Crystal & Space group & Case & Method & Remark & Result \\
\hline
BaCuSF & P4/nmm & H interstitial & HSE06 hybrid DFT & - & E(-/+) - E_VBM 1.45 eV; E_CBM - E(-/+) 1.32 eV \\
La3BO3N2 & Pnma & La vacancy, site 4c at 0.13 0.25 0.73 & HSE06 hybrid DFT & further charges may be stable & E(3-/3+) - E_VBM 1.00 eV; E_CBM - E(3-/3+) 1.15 eV \\
orthorhombic SiP & - & vacancy on the Si sublattice, Wyck. 4a, frac. coords. 0 0.2 0.44 & r2SCAN+rVV10 with HSE06 band edges & further charges may be stable & E(-/0) - E_VBM 1.29 eV; E_CBM - E(-/0) 0.58 eV; E(2-/-) - E_VBM 1.36 eV; E_CBM - E(2-/-) 0.51 eV \\
MgZn2Se3 & Cc & Fe on Mg's site & HSE06 hybrid DFT & - & E(0/+) - E_VBM 0.44 eV; E_CBM - E(0/+) 2.34 eV \\
ZrCoBi & F-43m & Te on Bi's site & r2SCAN with HSE06 band edges & further charges may be stable & E(0/+) - E_VBM 1.29 eV; E_CBM - E(0/+) 0.03 eV \\
hexagonal La2O3 & P-3m1 & Hf on La's site next to Si on La's site & PBE0 & the host may rearrange around Hf_La–Si_La(0); Hf_La–Si_La(-2) has rearranged away from the named sites; the host may rearrange around Hf_La–Si_La(-2) & E(2-/0) - E_VBM 5.25 eV \\
SiSe₂ & P2₁/c & Al-for-Si substitution, crystallographic site 4e, x/a = 0.16, y/b = 0.15, z/c = 0.28 & DD-RSH-CAM & further charges may be stable & E(-/0) - E_VBM 0.87 eV; E_CBM - E(-/0) 2.90 eV \\
Cd2GeSiP4 & I-4 & As on Si's site & HSE06 hybrid DFT & - & E(0/+) - E_VBM 1.52 eV; E_CBM - E(0/+) 0.56 eV; E(-/0) - E_VBM 1.71 eV; E_CBM - E(-/0) 0.37 eV \\
Be₂SnGeAs₄ & I4̄ & Li-for-Be substitution, 2c site (0, 0.5, 0.25) & DD-RSH-CAM & - & E(-/0) - E_VBM 0.03 eV; E_CBM - E(-/0) 1.27 eV \\
amorphous Zr₁₆.₆₇Si₁₆.₆₇O₆₆.₆₇ & - & vanadium-for-Zr substitution, ⟨…⟩ over sites & r2SCAN meta-GGA & the same calculation in HSE06 failed its lab check; a learned potential made the glass & E(0/+) - E_VBM 1.54 eV; E(-/0) - E_VBM 2.69 eV; E(2-/-) - E_VBM 4.14 eV \\
ZnBe₂S₃ & Fdd2 & Al-for-Zn substitution & HSE06 hybrid DFT & - & E(-/+) - E_VBM 3.71 eV; E_CBM - E(-/+) 0.39 eV \\
Sr2Zr3O8 & C2/m & Ni on Zr's site, site 4h at 0 0.26 0.5 & HSE06 hybrid DFT & - & E(2+/3+) - E_VBM 0.05 eV; E_CBM - E(2+/3+) 5.45 eV; E(0/2+) - E_VBM 1.08 eV; E_CBM - E(0/2+) 4.43 eV; E(-/0) - E_VBM 1.61 eV; E_CBM - E(-/0) 3.89 eV \\
PdSeO₄ & C2/c & O interstitial & HSE06 hybrid DFT & further charges may be stable & E(-/0) - E_VBM 0.96 eV; E_CBM - E(-/0) 2.35 eV \\
wurtzite AlN & - & Ge-for-Al substitution adjacent to a Be-for-Al substitution & PBE0 & - & E(0/+) - E_VBM 0.83 eV; E(2-/0) - E_VBM 5.58 eV \\
1T-HfSe₂ & - & vacancy on the Se sublattice & r2SCAN+rVV10 with HSE06 band edges & further charges may be stable & E(+/2+) - E_VBM 1.11 eV; E_CBM - E(+/2+) 0.05 eV; E(0/+) - E_VBM 1.14 eV; E_CBM - E(0/+) 0.01 eV \\
Al₂SiTe & I4̄2d & Te interstitial & r2SCAN+rVV10 with HSE06 band edges & - & E(0/2+) - E_VBM 0.45 eV; E_CBM - E(0/2+) 1.13 eV; E(2-/0) - E_VBM 1.44 eV; E_CBM - E(2-/0) 0.14 eV \\
cubic Y₂O₃ & Ia3̄ & N-for-O substitution adjacent to a N-for-O substitution & r2SCAN meta-GGA & N_O–N_O(+4) may not be converged; the host may rearrange around N_O–N_O(+4) & E(3+/4+) - E_VBM 0.13 eV \\
ZrO2 & Pca21 & B on Zr's site & DD-RSH-CAM & further charges may be stable & E(+/2+) - E_VBM 1.60 eV; E_CBM - E(+/2+) 4.84 eV; E(-/+) - E_VBM 1.91 eV; E_CBM - E(-/+) 4.53 eV \\
CsK₂Ho(PO₄)₂ & P3̄m1 & vacancy on the O sublattice, 2d (1/3, 2/3, z) with z = 0.92 & DD-RSH-CAM & further charges may be stable; 4f levels left out & E(+/2+) - E_VBM 3.26 eV; E_CBM - E(+/2+) 6.02 eV; E(0/+) - E_VBM 4.43 eV; E_CBM - E(0/+) 4.85 eV \\
Na₂AuSb & Cmcm & Na interstitial & r2SCAN+rVV10 with HSE06 band edges & - & E(0/+) - E_VBM 0.66 eV; E_CBM - E(0/+) 0.01 eV \\
ZnInGaO₄ & R3m & La-for-Ga substitution & r2SCAN with HSE06 band edges & - & E(0/+) - E_VBM 0.43 eV; E_CBM - E(0/+) 2.58 eV \\
MgCuAs & P4/nmm & As interstitial & HSE06 hybrid DFT & further charges may be stable & E(-/0) - E_VBM 0.00 eV; E_CBM - E(-/0) 0.23 eV \\
YCuTeS & P21/c & Fe on Cu's site & r2SCAN with HSE06 band edges & further charges may be stable & E(+/2+) - E_VBM 0.20 eV; E_CBM - E(+/2+) 0.93 eV; E(0/+) - E_VBM 0.71 eV; E_CBM - E(0/+) 0.43 eV \\
zinc-blende CdTe & F-43m & Te on Cd's site & HSE06 hybrid DFT & further charges may be stable & E(+/2+) - E_VBM 0.27 eV; E_CBM - E(+/2+) 1.31 eV; E(0/+) - E_VBM 0.49 eV; E_CBM - E(0/+) 1.08 eV; E(2-/0) - E_VBM 1.45 eV; E_CBM - E(2-/0) 0.12 eV \\
majindeite (Mg₂Mo₃O₈) & - & N-for-O substitution, Wyck. 2a, frac. coords. 0 0 0.05 & HSE06 hybrid DFT & - & E(0/+) - E_VBM 0.86 eV; E_CBM - E(0/+) 2.12 eV; E(-/0) - E_VBM 1.45 eV; E_CBM - E(-/0) 1.53 eV \\
double perovskite Ba₂InNbO₆ & - & H interstitial & HSE06 hybrid DFT & - & E(-/+) - E_VBM 4.04 eV; E_CBM - E(-/+) 1.08 eV \\
alpha-quartz SiO2 & P3221 & N on O's site next to N on O's site & HSE06 hybrid DFT & the host may rearrange around N_O–N_O(0); N_O–N_O(0) may not be converged & E(0/+) - E_VBM 2.42 eV; E_CBM - E(0/+) 5.37 eV; E(-/0) - E_VBM 4.60 eV; E_CBM - E(-/0) 3.18 eV \\
Sc2Mo3O12 & Pbcn & Sc on Mo's site, site 8d at 0.14 0.4 0.38 & r2SCAN with HSE06 band edges & - & E(0/2+) - E_VBM 2.15 eV; E_CBM - E(0/2+) 2.99 eV; E(-/0) - E_VBM 2.87 eV; E_CBM - E(-/0) 2.27 eV \\
Ag₂SnSe₃ & Imm2 & Sr-for-Ag substitution & r2SCAN+rVV10 with HSE06 band edges & - & E(0/+) - E_VBM 0.05 eV; E_CBM - E(0/+) 0.06 eV \\
Li₂PdO₂ & Immm & Pd-on-Li antisite defect & r2SCAN with HSE06 band edges & - & E(0/+) - E_VBM 1.38 eV; E_CBM - E(0/+) 1.82 eV; E(-/0) - E_VBM 2.23 eV; E_CBM - E(-/0) 0.97 eV \\
MgInAlTe₄ & I4̄ & vacancy on the Te sublattice & HSE06 hybrid DFT & - & E(0/2+) - E_VBM 0.70 eV; E_CBM - E(0/2+) 1.49 eV \\
Zn₂P₂S₆ & C2/m & H interstitial & r2SCAN+rVV10 with HSE06 band edges & - & E(-/+) - E_VBM 1.66 eV; E_CBM - E(-/+) 1.52 eV \\